## K$_2$S$_3$ (space group Cmc2$_1$, no. 36)
r2SCAN and r2SCAN+rVV10 results
largest component of the Pockels tensor: 14.8 pm/V
max. electro-optic FOM (n³r): 124 pm/V
largest n³r divided by the dielectric constant along the field: 17.7 pm/V

## Ga$_2$SbP (space group I$\bar{4}$2d, no. 122)
r2SCAN results
maximum directional lattice thermal conductivity at room temperature from the Boltzmann transport equation with r2SCAN: 28.51 W m-1 K-1
r2SCAN isotope effect P = (κ$_{pure}$ − κ$_{nat}$)/κ$_{nat}$ on the lattice thermal conductivity at room temperature: 4.0 %

## Sr$_4$GeN$_4$ (space group C2/c, no. 15)
r2SCAN results
C11: 134 GPa
C12: 39.6 GPa
C13: 54.0 GPa
C22: 134 GPa
C23: 52.2 GPa
C33: 136 GPa

## Ga$_3$AlO$_6$ (space group R$\bar{3}$, no. 148)
r2SCAN results
rms displacement of Ga along c at 298 K: 0.060 angstrom
square root of the mean-square displacement (MSD) of Ga along an axis normal to c at 298 K: 0.057 angstrom
rms displacement of Al along c at 298 K: 0.061 angstrom
square root of the mean-square displacement (MSD) of Al along an axis normal to c at 298 K: 0.058 angstrom
rms displacement of O along c at 298 K: 0.066 angstrom
square root of the mean-square displacement (MSD) of O along an axis normal to c at 298 K: 0.061 angstrom

## NaTmS$_2$ (space group R$\bar{3}$m, no. 166)
r2SCAN results
K/G: 1.46
v$_l$: 4.54 km s⁻¹
S-wave velocity V$_S$: 2.72 km s⁻¹
v$_m$: 3.01 km s⁻¹
θ$_{Debye}$: 320 K
minimum lattice thermal conductivity: 0.71 W m-1 K-1

## Pt$_2$AuSi$_4$ (space group R$\bar{3}$m, no. 166)
r2SCAN results
bare Drude plasma energy: 5.43 eV
lowest of the three principal unscreened plasma energies: 3.63 eV
first (lowest) plasmon energy: 18.72 eV
localized surface plasmon resonance quality factor −ε$_1$/ε$_2$ at 633 nm: 0.17
total solar absorptance of an opaque surface: 41 %
light transmittance τ$_v$ of a 10 nm layer: 29 %

## CuMoSe$_4$ (space group P$\bar{1}$, no. 2), P-1 order with 67% unlike pairs
PBEsol results
computed energy band gap: 0.00 eV

## CaLa$_5$Sn$_3$ (space group P6$_3$/mcm, no. 193)
r2SCAN results
V/N: 32.3 Å3/atom

## BaTiO$_3$ (space group Amm2, no. 38), +3% shear strain between [010] and [100]
mTASK results
remark: doubtful
hole effective mass m$_h$* harmonically averaged over directions: 1.454 m_0

## Y2Zn2Pb (space group P4/mbm)
PBEsol results
formation energy per atom: -0.45 eV atom⁻¹

## Sc$_2$Fe (space group I4/mmm, no. 139)
r2SCAN results
C11: 186 GPa
C13: 45.0 GPa
C33: 84.7 GPa
C44: 39.5 GPa
C66: 37.9 GPa

## pekovite (SrSi$_2$B$_2$O$_8$), free holes
HSE06 with spin–orbit coupling results
remark: The holes are so heavy that they may hop rather than move in bands, which the calculation assumes
thermopower at room temperature for a doping level of 1e+18 cm⁻³: 809 μV K⁻¹
thermopower at room temperature for a doping level of 1e+19 cm⁻³: 610 μV K⁻¹
thermopower at room temperature for a doping level of 1e+20 cm⁻³: 412 μV K⁻¹
thermopower at room temperature for a doping level of 1e+21 cm⁻³: 213 μV K⁻¹

## C2/c BiO2(100) on R-3c Ga2O3(01-12)
r2SCAN+rVV10 results
work of separation: 0.770 J/m^2
minimum interfacial distance: 2.04 angstrom
interface dipole Δ: -1.65 eV

## Sr3FeN3 (space group P63/m), (10-12) surface
r2SCAN results
workfunction: 2.22 eV

## Na$_2$CuH$_3$ (space group Cmce, no. 64), zinc substitutional on copper
r2SCAN with HSE06 band edges results
number of unpaired electrons (q = +1): 0.00
number of unpaired electrons (q = 0): 1
number of unpaired electrons (q = -1): 0.00

## Pr$_3$NbO$_4$Cl$_6$ (space group P6$_3$/m, no. 176)
r2SCAN results
electron mass m* in the basal (ab) plane: 17 m_0
conduction-band effective mass along c: 0.56 m_0

## SnGeSe4 (space group C2/c), sheet, 2 layers
HSE06+D3 results
cleavage energy: 0.23 J/m^2

## ThPa$_3$C$_4$ (space group Cmmm, no. 65)
PBEsol results
formation energy per atom: -0.40 eV atom⁻¹

## Ta$_5$Nb$_6$Pt (space group Immm, no. 71)
r2SCAN results
V/N: 17.7 Å3/atom

## Ag$_5$TeS$_6$ (space group C2/m, no. 12)
r2SCAN results
computed band gap with SOC: 0.00 eV

## MnZr$_2$Se$_4$ (space group C2/m, no. 12)
PBEsol+DMFT at 600 K with a fixed double counting results
smaller of the magnetic-ion shares of the valence and conduction band edge states in DMFT, taken as 0 when no gap exists or a wide band sets it: 0.00 %
mean persistent Mn moment (DMFT): 4.00 μ_B

## HgGa$_4$Sb$_4$Te (space group R3m, no. 160), lithium substitutional on mercury, in the growth that favours it most
r2SCAN+rVV10 with HSE06 band edges results
formation energy at the VBM for charge state 0: 0.57 eV
formation energy at the VBM for charge state -1: 0.59 eV

## RbSrMnI$_5$ (space group C2/c, no. 15)
r2SCAN+U+rVV10 results
V/N: 46.1 Å3/atom

## C18H13Cl2NO3 (space group P-1)
r2SCAN+rVV10 shifted to the HSE06 gap results
refractive index at 589 nm for light polarized at 35° to a: 1.62
index of refraction at 589 nm along a principal axis tilted 20° from b: 1.96
n(589 nm) at 38° from c: 2.12

## LaNiIn (space group Pnma, no. 62)
r2SCAN results
ρλ figure of merit along the worst transport axis: 47.0 ×10⁻¹⁶ Ω m²

## C$_6$H$_3$Cl$_3$ (space group C2/c, no. 15)
r2SCAN+D3(BJ) results
V/N: 14.5 Å3/atom

## LaNiZn$_4$ (space group P$\bar{6}$m2, no. 187)
r2SCAN results
average vacancy-set energy: 0.83 eV

## TcPt$_3$ (space group I4/mmm, no. 139)
r2SCAN results
net magnetic moment μ: 0.00 Bohr magnetons per atom

## Ca$_6$SnPbNF (space group F$\bar{4}$3m, no. 216)
r2SCAN results
V/N: 23.6 Å3/atom

## gamma-TeO2 (space group P212121), F on O's site, site 4a at 0.17 0.25 0.22
r2SCAN with HSE06 band edges results
zero-phonon energy for hole capture at a centre of charge -1: 2.46 eV
relaxation energy E$_{rel}$ (hole capture, initial charge -1): 1.25 eV
PL band maximum ħω_max for radiative capture of a VBM hole in charge state -1: 1.21 eV
PL band width W(300 K) for hole capture by the -1 state: 0.64 eV

## Zr$_6$O$_{11}$ (space group Pmm2, no. 25), niobium substitutional on zirconium (site 3 of 6), 16.7% Nb
CAM-B3LYP results
remark: doubtful
computed largest E$_g$ near the Fermi energy: 3.159 eV

## TaRh$_3$ (space group P6$_3$/mmc, no. 194)
SOGGA results
lowest optical phonon frequency at Γ (imaginary shown as negative): 111.2 cm^-1